Simulation summary

DFT-r2SCAN gives A15 Ta3Au [Pm-3n] an unscreened plasma energy of the conduction electrons of 4.03 eV, an energy of the lowest plasmon mode of 17.86 eV, a localised surface plasmon Q factor (−ε1/ε2) for 633 nm light of 0.04, a solar absorptance of an opaque sample of 36 %, a daylight transmission at 10 nm thickness of 14 % and an average imaginary part of the interband relative permittivity (800–2500 nm) of 53.
DFT-r2SCAN gives LaRu2AsN [Cmcm] an unscreened plasma energy of the conduction electrons of 3.38 eV, a lowest unscreened intraband plasma energy over electric-field directions of 2.78 eV, an energy of the lowest plasmon mode of 15.28 eV, a solar absorptance of an opaque sample of 45 %, a daylight transmission at 10 nm thickness of 23 % and a spectral extent of optical hyperbolicity of 0.00 eV.
DFT-r2SCAN predicts that NaSi6 [Cmcm] has an unscreened plasma energy of the conduction electrons of 3.99 eV, a lowest unscreened intraband plasma energy over electric-field directions of 2.07 eV, an energy of the lowest plasmon mode of 1.82 eV, a transparency window width above the plasmon energy of 0.00 eV, a solar absorptance of an opaque sample of 56 % and a daylight transmission at 10 nm thickness of 50 %.
DFT-r2SCAN gives YPt9In2 [P4/mmm] an unscreened plasma energy of the conduction electrons of 3.90 eV, a lowest unscreened intraband plasma energy over electric-field directions of 3.34 eV, an energy of the lowest plasmon mode of 22.02 eV, a solar absorptance of an opaque sample of 39 %, a daylight transmission at 10 nm thickness of 13 % and a spectral extent of optical hyperbolicity of 0.00 eV.
DFT-r2SCAN gives CaSc5Pt6 [Cmmm] an unscreened plasma energy of the conduction electrons of 6.31 eV, a lowest unscreened intraband plasma energy over electric-field directions of 5.97 eV, an energy of the lowest plasmon mode of 11.91 eV, a localised surface plasmon Q factor (−ε1/ε2) for 633 nm light of 0.74, a solar absorptance of an opaque sample of 34 % and a daylight transmission at 10 nm thickness of 47 %.
DFT-r2SCAN gives VMoRu2 [P4/mmm] an unscreened plasma energy of the conduction electrons of 5.18 eV, a lowest unscreened intraband plasma energy over electric-field directions of 3.68 eV, an energy of the lowest plasmon mode of 10.62 eV, a localised surface plasmon Q factor (−ε1/ε2) for 633 nm light of 0.03, a solar absorptance of an opaque sample of 33 % and a daylight transmission at 10 nm thickness of 10 %.
DFT-r2SCAN gives Ba2Ir4Sn3Sb [P-4m2] an unscreened plasma energy of the conduction electrons of 3.16 eV, a lowest unscreened intraband plasma energy over electric-field directions of 1.45 eV, an energy of the lowest plasmon mode of 11.99 eV, a localised surface plasmon Q factor (−ε1/ε2) for 633 nm light of 0.23, a solar absorptance of an opaque sample of 43 % and a daylight transmission at 10 nm thickness of 34 %.
DFT-r2SCAN gives CoIr7 [Fm-3m] an unscreened plasma energy of the conduction electrons of 8.38 eV, a localised surface plasmon Q factor (−ε1/ε2) for 633 nm light of 0.59, a solar absorptance of an opaque sample of 22 %, a daylight transmission at 10 nm thickness of 10 % and an average imaginary part of the interband relative permittivity (800–2500 nm) of 66.
DFT-r2SCAN predicts that HfPd9Ag2 [P4/mmm] has an unscreened plasma energy of the conduction electrons of 4.12 eV, a localised surface plasmon Q factor (−ε1/ε2) for 633 nm light of 0.30, a solar absorptance of an opaque sample of 36 %, a daylight transmission at 10 nm thickness of 24 %, a spectral extent of optical hyperbolicity of 0.00 eV and an average imaginary part of the interband relative permittivity (800–2500 nm) of 50.
DFT-r2SCAN predicts that HfZr2Zn2 [P4/mbm] has an unscreened plasma energy of the conduction electrons of 3.57 eV, a lowest unscreened intraband plasma energy over electric-field directions of 2.62 eV, an energy of the lowest plasmon mode of 16.30 eV, a localised surface plasmon Q factor (−ε1/ε2) for 633 nm light of 0.17, a solar absorptance of an opaque sample of 44 % and a daylight transmission at 10 nm thickness of 43 %.
DFT-r2SCAN gives TiRhPdIn [F-43m] an unscreened plasma energy of the conduction electrons of 3.71 eV, an energy of the lowest plasmon mode of 12.81 eV, a solar absorptance of an opaque sample of 46 %, a daylight transmission at 10 nm thickness of 29 % and an average imaginary part of the interband relative permittivity (800–2500 nm) of 32.
DFT-r2SCAN gives NdS2 [P4/nmm] an unscreened plasma energy of the conduction electrons of 5.08 eV, a lowest unscreened intraband plasma energy over electric-field directions of 0.23 eV, an energy of the lowest plasmon mode of 2.39 eV, a transparency window width above the plasmon energy of 0.00 eV and a solar absorptance of an opaque sample of 49 %.